Calculated properties

When ilmenite-type NaBiO$_{3}$ is calculated with DFT-HSE06, the unit-cell volume (hexagonal axes) is 431.1 Å³, the number of atoms in the cell is 30 and the volume per atom is 14.37 Å³.

When hexagonal LiPbSi in P6$_{3}$/mmc is calculated with DFT-PBE, the cell volume (6 atoms) is 131.2 Å³.

We ran DFT-PBEsol on cubic RbAg$_{3}$Br$_{4}$ in Pm-3m and found that its volume of the conventional unit cell (8 atoms) is 212.2 Å³.

When tetragonal TaW$_{4}$ in I4/m is calculated with DFT-PBEsol, the volume of the conventional unit cell (10 atoms) is 160.0 Å³ and the volume per atom is 16.00 Å³.

We ran DFT-PBEsol on fluorite-type PtIn$_{2}$ (remark: doubtful: two programs disagree under PBEsol) and found that its unit cell volume (Z = 4) is 258.6 Å³.

We ran DFT (LDA) on rhombohedral Ge$_{3}$C$_{2}$ in R3m and found that its cell volume (hexagonal axes, 30 atoms) is 433.4 Å³.

When orthorhombic Ta$_{3}$Mo$_{5}$B$_{7}$ in Pmm2 is calculated with DFT-PBE, the cell volume is 169.7 Å³ and the number of atoms in the cell is 15.

When orthorhombic CaZn$_{2}$Al$_{2}$ in Fmmm is calculated with DFT-HSE06, the cell volume (Z = 4) is 390.1 Å³.